TlNi3O6 (space group C2/m) by r2SCAN with the gap of HSE06, with independent particles -> optical constant k of the film at 365 nm 1.13, optical constant n of the film at a wavelength of 365 nm 3.15
TiAg2O3 (space group C2/c) by r2SCAN with the gap of HSE06, with independent particles -> optical constant k of the film at 365 nm 0.21, optical constant n of the film at a wavelength of 365 nm 2.92
MAX-phase GaTi2N by r2SCAN+rVV10, with independent particles -> optical constant k of the film at 365 nm 2.28, optical constant n of the film at a wavelength of 365 nm 2.30
Ga2Co5Fe (space group I4/mmm) by r2SCAN, with independent particles -> optical constant k of the film at 365 nm 2.47, optical constant n of the film at a wavelength of 365 nm 2.03
L12 Pd3Mn (space group Pm-3m) by r2SCAN, with independent particles -> optical constant k of the film at 365 nm 2.89, optical constant n of the film at a wavelength of 365 nm 2.11
Bi5O7(NO3) (space group P21/c) by r2SCAN with the gap of HSE06, with independent particles -> optical constant k of the film at 365 nm 0.00, optical constant n of the film at a wavelength of 365 nm 2.34
AlPd (space group P2_13) by r2SCAN, with independent particles -> optical constant k of the film at 365 nm 2.64, optical constant n of the film at a wavelength of 365 nm 2.43
MgFe6Ge6 (space group P6/mmm) by r2SCAN, with independent particles -> optical constant k of the film at 365 nm 2.78, optical constant n of the film at a wavelength of 365 nm 3.33
γ-V2CoO6 (space group P-1) by r2SCAN+U with the gap of HSE06, with independent particles -> optical constant k of the film at 365 nm 0.44, optical constant n of the film at a wavelength of 365 nm 3.09
TaSc3N4 (space group R-3m) by r2SCAN, with independent particles -> optical constant k of the film at 365 nm 0.82, optical constant n of the film at a wavelength of 365 nm 2.36
ordered GeSb0.5As1.5 (space group Pmc2_1) by r2SCAN+rVV10 with the gap of HSE06, with independent particles -> optical constant k of the film at 365 nm 2.52, optical constant n of the film at a wavelength of 365 nm 3.97
Al5Co6Fe (space group Cmmm) by r2SCAN, with independent particles -> optical constant k of the film at 365 nm 2.05, optical constant n of the film at a wavelength of 365 nm 2.02